DFT results

According to PET-OMat, anharmonic (SCPH), on a structure that the potential relaxed and DFT didn't, RbCd2 (space group P63/mmc) (temperature: 100) has a vibrational entropy at 100 K by SCPH in a learned potential of 98.7 J/(mol K) and a temperature from which it is stable by SCPH in a learned potential of 0.0 K.